Simulation summary

compound & space group & functional & remark & magnetic moment [μB/formula unit] \\
\hline
O$_4$RuTa & No. 109 & r2SCANh & - & 0.00 \\
Li6Tc3N6HF2 & P63/mcm & r2SCAN meta-GGA & - & 0.00 \\
GeSr$_3$Te & No. 62 & r2SCAN+rVV10 & - & 0.00 \\
CsNO$_4$P$_2$ & No. 31 & r2SCAN meta-GGA & - & 0.00 \\
BaO$_3$Sm$_2$ & No. 164 & r2SCAN meta-GGA & another spin order may be lower & 11.45 \\
CaCuSb & No. 194 & DFT (PBE) & - & 0.00 \\
O$_5$RuV & No. 36 & r2SCAN+U & - & 0.00 \\
NbScTe$_5$ & No. 11 & r2SCAN+rVV10 & - & 0.00 \\
Fe$_4$Se$_5$ & No. 63 & DFT (PBEsol) & not the ground state & 5.54 \\
WO3 & P21/c & r2SCAN+rVV10 & - & 0.00 \\
rutile chromium dioxide & - & SCAN & - & 2.00 \\
Na2Ta6C7 & R-3m & r2SCAN meta-GGA & - & 0.00 \\
B$_2$BaF$_4$O$_2$ & No. 14 & r2SCAN meta-GGA & - & 0.00 \\
Li3SbTe3 & Pna21 & r2SCAN meta-GGA & - & 0.00 \\
Ba$_2$CuO$_7$Si$_2$ & No. 113 & r2SCAN+rVV10 & other calculations of this phase find no net moment & 1.00 \\
Ba$_2$Mn$_2$O$_5$ & No. 63 & r2SCAN+U & - & 0.00 \\
cadmium gallium telluride (CdGa$_2$Te$_4$) & No. 166 & optB86b-vdW & - & 0.00 \\
CrF$_6$Lu & No. 225 & r2SCAN+U & - & 0.00 \\
Co2HgCd & Fm-3m & DFT (PBE) & not the ground state & 0.00 \\
Mn2RuIn & F-43m & SOGGA & another spin order may be lower & 1.03 \\
CrMn$_3$Mo$_4$ & No. 123 & mBEEF & doubtful; another spin order may be lower & 4.78 \\
F$_7$ISbTa & No. 4 & r2SCAN+rVV10 & - & 0.00 \\
Tl$_{2}$CuFeCl$_{6}$ & Fm$\bar{3}$m, #225 & r2SCAN+U+rVV10 & - & 0.00 \\
MnRuScSi$_2$ & No. 119 & r2SCAN meta-GGA & - & 2.83 \\